r2SCAN+rVV10 with HSE06 band edges gives Fm-3m KCl(100) on P-4m2 InGaSb2(100) [zincblende (110)], fit 2 a band offset VBM(KCl) − VBM(InGaSb₂) of -3.88 eV and a band offset CBM(KCl) − CBM(InGaSb₂) of 2.61 eV.